[G0W0 from r2SCAN] K2Ga4O7 [P-31m]: calculated G₀W₀ quasiparticle band gap = 5.84 eV
[G0W0 from r2SCAN] BiLu₃CaSi₃O₁₃ [P3̄]: calculated G₀W₀ quasiparticle band gap = 6.30 eV